- Ag(NH3)I (P21/m): r2SCAN+rVV10 energy offset between the first and second valence bands 0.00 eV
- (010)-oriented Zn2Hg2STe3 surface (No. 8), 10.8-Å-thick slab: r2SCAN-L surface electron affinity (EA) 4.2 eV
- potassium erbium double sulfate (KEr(SO4)2) (No. 14), at a temperature of 300 K: r2SCAN median group velocity of heat-carrying phonons 2.4 km s⁻¹
- Sr3Zn8Ga3 (C2/m): r2SCAN real part of the dielectric function at 633 nm -13, ε″(633 nm) 26